crystal  symmetry  system  theory  remark  result
TiZr$_3$O$_8$  I$\bar{4}$2m  titanium-on-zirconium antisite (TiZr), 4d position, fractional coordinates 0, 0.5, 0.25  HSE06  -  triple donor level (3+/2+) above E$_v$ 0.82 eV; triple donor level (3+/2+) below E$_c$ 4.31 eV; transition level (2+/0) above E$_v$ 1.03 eV; transition level (2+/0) below E$_c$ 4.10 eV; acceptor level (0/1−) above E$_v$ 3.98 eV; acceptor level (0/1−) below E$_c$ 1.15 eV
Zn$_7$MgO$_8$  P3m1  magnesium-site aluminum (AlMg)  HSE06  -  donor level (1+/0) above E$_v$ 2.77 eV; donor level (1+/0) below E$_c$ 0.04 eV
Bi$_2$Ba$_4$O  I4mm  barium monovacancy (VBa), Wyck. 4b, frac. coords. 0 0.5 0.16  HSE06  further charges may be stable  double acceptor level (1−/2−) above E$_v$ 0.04 eV; double acceptor level (1−/2−) below E$_c$ 1.03 eV
HgCuSeBr  Pmma  selenium-site fluorine (FSe)  HSE06  -  transition level (1+/1−) above E$_v$ 0.70 eV; transition level (1+/1−) below E$_c$ 1.12 eV
Na2MgSi5O12  P2/c  Al on Si's site, site 2f at 0.5 0.85 0.25  HSE06  further charges may be stable  acceptor level (0/1−) above E$_v$ 0.65 eV; acceptor level (0/1−) below E$_c$ 6.35 eV
beta-CaB$_4$O$_7$  -  boron-site silicon (SiB), Wyck. 4b, frac. coords. 0.12 0.67 0.49  DD-RSH-CAM  -  transition level (1+/1−) above E$_v$ 7.47 eV; transition level (1+/1−) below E$_c$ 3.56 eV; transition level (1−/3−) above E$_v$ 8.82 eV; transition level (1−/3−) below E$_c$ 2.22 eV
cubic Sc2O3  Ia-3  N on O's site next to a vacancy of Sc  HSE06  -  transition level (4+/2+) above E$_v$ 1.11 eV; transition level (4+/2+) below E$_c$ 4.59 eV; double donor level (2+/1+) above E$_v$ 2.31 eV; double donor level (2+/1+) below E$_c$ 3.39 eV; donor level (1+/0) above E$_v$ 2.46 eV; donor level (1+/0) below E$_c$ 3.23 eV
Tl3BS3  P21/m  N on S's site, site 2e at 0.33 0.25 0.57  r2SCAN with HSE06 band edges  -  donor level (1+/0) above E$_v$ 0.52 eV; donor level (1+/0) below E$_c$ 1.24 eV; acceptor level (0/1−) above E$_v$ 0.61 eV; acceptor level (0/1−) below E$_c$ 1.14 eV
TiZrPb$_2$O$_6$  R3m  tantalum at an interstitial site (Ta$_\text{i}$)  DD-RSH-CAM  -  transition level (4+/3+) above E$_v$ 3.93 eV; transition level (4+/3+) below E$_c$ 0.42 eV
InCuSeS  Cc  copper monovacancy (VCu)  r2SCAN with HSE06 band edges  -  acceptor level (0/1−) above E$_v$ 0.05 eV; acceptor level (0/1−) below E$_c$ 0.95 eV
Si2N2O  Cmc21  F on O's site next to P on Si's site  HSE06  -  double donor level (2+/1+) above E$_v$ 2.05 eV; double donor level (2+/1+) below E$_c$ 4.56 eV; donor level (1+/0) above E$_v$ 2.25 eV; donor level (1+/0) below E$_c$ 4.36 eV; transition level (0/2−) above E$_v$ 5.27 eV; transition level (0/2−) below E$_c$ 1.34 eV
a-AlNO (atomic ratio Al:N:O = 42.9:14.3:42.9)  -  aluminum interstitial (Al$_\text{i}$), averaged over sites  HSE06  this method failed its lab check in oxides; a learned potential made the glass  triple donor level (3+/2+) above E$_v$ 3.13 eV; triple donor level (3+/2+) below E$_c$ 1.44 eV; double donor level (2+/1+) above E$_v$ 2.85 eV; double donor level (2+/1+) below E$_c$ 1.72 eV; transition level (3+/1+) above E$_v$ 2.99 eV; transition level (3+/1+) below E$_c$ 1.58 eV
Ag4CdSi2S7  Cc  interstitial H  HSE06  -  transition level (1+/1−) above E$_v$ 1.39 eV; transition level (1+/1−) below E$_c$ 0.99 eV
ZnAs2  P21/c  O on As's site, site 4e at 0.07 0.74 0.89  DD-RSH-CAM  -  donor level (1+/0) above E$_v$ 0.16 eV; donor level (1+/0) below E$_c$ 0.77 eV; acceptor level (0/1−) above E$_v$ 0.38 eV; acceptor level (0/1−) below E$_c$ 0.55 eV
zircon-type HfSiO$_4$  -  complex of a silicon monovacancy and hafnium-site titanium (VSi–TiHf)  HSE06  the host may rearrange around Ti_Hf–v_Si(+1); a lower state of Ti_Hf–v_Si(+1) may be missing; Ti_Hf–v_Si can rearrange into a lower defect  transition level (1+/1−) above E$_v$ 2.26 eV; transition level (1+/1−) below E$_c$ 4.98 eV
Zn$_4$CdO$_5$  I$\bar{4}$m2  zinc-site lithium (LiZn), on the 4e position, fractional coordinates 0, 0, 0.2  r2SCAN with HSE06 band edges  further charges may be stable  acceptor level (0/1−) above E$_v$ 0.33 eV; acceptor level (0/1−) below E$_c$ 1.56 eV